| Compound | Space group | System | Method | Remark | Surface formation energy [J/m^2] |
|---|---|---|---|---|---|
| Na2Li2B2O5 | Cmcm, orthorhombic | (001)-oriented surface, outermost layer half a layer of Na, subsurface Li | DFT-r2SCAN | - | 0.79 |
| BaSbTe3 | P2_1/c, monoclinic | (011)-oriented surface | DFT-r2SCAN | - | 0.25 |
| Rb6Bi2O | R-3, rhombohedral | (21-31)-oriented surface | DFT-r2SCAN | - | 0.21 |
| A15 Mo3Ir | - | (210)-oriented surface | DFT-r2SCAN | - | 2.98 |
| NiAs-type IrSn | P63/mmc | (10-10) surface, ending in Sn over 2 Ir | DFT-r2SCAN | - | 1.32 |
| Li3Sr2Bi | R-3m, rhombohedral | (20-25)-oriented surface | r2SCAN+rVV10 | perhaps lowered by a distortion | 0.52 |
| Ce4Rh12Si | Im-3m, cubic | (110)-oriented surface | DFT-r2SCAN | - | 1.85 |
| Pb4Sn11WTe16 | I4/mmm, tetragonal | (20-1)-oriented surface | r2SCAN+rVV10 | - | 0.42 |
| Mn2FeSn3 | Cmmm, orthorhombic | (001)-oriented surface | DFT-r2SCAN | - | 0.91 |
| MoCd7As15Se | P1, triclinic | (10-1)-oriented surface | r2SCAN+rVV10 | - | 0.44 |
| LaScIn | P4/nmm, tetragonal | (100)-oriented surface, 9.4 Å thick | DFT (LDA) | doubtful: it includes the strain energy of another functional's geometry | 1.10 |
| Co3Ga | Pmmn, orthorhombic | (001)-oriented surface, outermost layer CoGa, subsurface 2 Co | DFT-r2SCAN | - | 1.59 |